First-principles data

a-(SiO2)0.795(La2O3)0.205; r²SCAN+rVV10 (remark: a learned potential made the glass); dens. 3.90 g/cm3
a-As13Sb20Se56S11 (at.%); r²SCAN+rVV10 (remark: a learned potential made the glass); dens. 4.67 g/cm3
a-(ZrO2)0.88(SiO2)0.12; r²SCAN+rVV10 (remark: a learned potential made the glass); mass density ρm 5.182 g/cm3; modulus of elasticity in tension 129.811 GPa; average cation coordination number 6.237; average bond distance 2.096 Å; formation energy per atom (E_form) -3.571 eV per atom
Zn3Cu2Ni in P4/mmm; r2SCAN meta-GGA; mass per unit volume 8.69 g/cm3
Rh6SrAs4 in P-6m2; r2SCAN meta-GGA; mass per unit volume 9.58 g/cm3; E_hull (compound itself excluded from the hull) 15 meV per atom; cohesive energy of the solid 4.85 eV per atom; total DOS at the Fermi energy 0.48 per eV per atom
CoFeMg2Ge2 in P-4m2; r2SCAN meta-GGA; mass per unit volume 5.37 g/cm3; E_hull (compound itself excluded from the hull) 86 meV per atom; cohesive energy of the solid 3.59 eV per atom; total DOS at the Fermi energy 0.36 per eV per atom
W3Ti in Immm; r2SCAN meta-GGA; mass per unit volume 15.71 g/cm3; E_hull (compound itself excluded from the hull) 23 meV per atom; cohesive energy of the solid 7.20 eV per atom; total DOS at the Fermi energy 0.74 per eV per atom
CoIrO3 in P-421m; r²SCAN+U; mass per unit volume 9.02 g/cm3; E_hull (compound itself excluded from the hull) 60 meV per atom; total DOS at the Fermi energy 0.30 per eV per atom
Ti3Nb2Mn5 in Amm2; r2SCAN meta-GGA; mass per unit volume 6.70 g/cm3; cohesive energy of the solid 4.38 eV per atom; total DOS at the Fermi energy 0.68 per eV per atom
a-(SnO2)0.837(In2O3)0.134(Ga2O3)0.029; r²SCAN+rVV10 (remark: a learned potential made the glass); dens. 6.55 g/cm3
spinel Cu2GeO4; r2SCAN meta-GGA; mass per unit volume 5.79 g/cm3; cohesive energy of the solid 4.47 eV per atom
BiPb2TlO4 in P4mm; r²SCAN+rVV10; mass per unit volume 9.30 g/cm3; E_hull (compound itself excluded from the hull) 13 meV per atom; cohesive energy of the solid 3.99 eV per atom
NiBiY2O6 in P1; r²SCAN+U+rVV10; mass per unit volume 6.65 g/cm3; E_hull (compound itself excluded from the hull) 59 meV per atom
Ti2Ba2O5 in P4/mmm; r2SCAN meta-GGA; mass per unit volume 5.78 g/cm3; E_hull (compound itself excluded from the hull) 49 meV per atom; cohesive energy of the solid 6.21 eV per atom; total DOS at the Fermi energy 0.19 per eV per atom
Mo2Cu3O9 in Pnma; r²SCAN+U; mass per unit volume 4.50 g/cm3; E_hull (compound itself excluded from the hull) 9 meV per atom
Sn2Te5 in R-3m; r²SCAN+rVV10; mass per unit volume 6.59 g/cm3; E_hull (compound itself excluded from the hull) 38 meV per atom; cohesive energy of the solid 2.91 eV per atom; total DOS at the Fermi energy 0.16 per eV per atom